Calculated properties

At the HSE06 level, Cd₃Zn₆Se₃AsTe₅ [P1, No. 1] (close pair) (remark: doubtful: it includes the strain energy of another functional's geometry) shows an interaction energy of the pair (negative for attraction) of 0.062 eV.

At the PBEsol level, VAu₇Cu₈ [Fmmm, No. 69] (close pair) (remark: doubtful) shows an interaction energy of the pair (negative for attraction) of -0.139 eV.